* rhombohedral PtRh2La (space group R-3m): r²SCAN width of the hyperbolic frequency range 0.00 eV, ⟨ε2^inter⟩ (800–2500 nm) 55
* Sr3Cu2P4 (space group C2/m): r²SCAN imaginary part of the dielectric constant due to interband transitions at 3 eV 11, imaginary part of the dielectric constant due to interband transitions at 5 eV 6.4